Simulation summary

## CdCu2O3 in I-4m2
DFT (PBE) results
volume of the unit cell: 153.1 Å³
number of formula units Z: 2

## LaMnFeS4 in I222
r2SCAN meta-GGA results
volume of the unit cell (14 atoms): 308.1 Å³

## Sc4Zr2In2ON in I4/mmm
MACE-MPA-0 (machine-learned potential) results
volume of the unit cell: 361.9 Å³
number of atoms in the cell: 20

## ZnIr3Ru2 in P4/mmm
PET-OMat-S (machine-learned potential) results
volume of the unit cell: 85.22 Å³
number of formula units Z: 1
volume per atom: 14.20 Å³

## Ga4Cr in C2/m
PET-OMat-S (machine-learned potential) results
remark: doubtful: it relaxed to a cell whose proportions differ from the given one's by over 8%
volume of the unit cell (10 atoms): 151.8 Å³
volume per atom: 15.18 Å³

## Fe13Ge3 in Pm-3m
PET-OMat-S (machine-learned potential) results
volume of the unit cell (16 atoms): 186.7 Å³
volume per atom: 11.67 Å³

## PdPt3Te8 in C2/m
r²SCAN+rVV10 results
volume of the unit cell (24 atoms): 594.7 Å³
volume per atom: 24.78 Å³

## CdAl3Sb5 in P21
r2SCAN meta-GGA results
volume of the unit cell: 2277 Å³
number of atoms in the cell: 72

## RbCs3H4 in Pm-3m
optB88-vdW results
volume of the unit cell: 246.2 Å³
number of formula units Z: 1

## Ni6PdCo5 in Cmmm
EAM (force field) results
volume of the unit cell: 273.2 Å³
number of atoms in the cell: 24

## AuCoO2 in Cmmm
r2SCAN meta-GGA results
volume of the unit cell: 114.5 Å³
number of formula units Z: 2

## C8H12CdN6O4S2 in P2_1/c
r²SCAN+rVV10 results
volume of the unit cell: 762.3 Å³
number of atoms in the cell: 66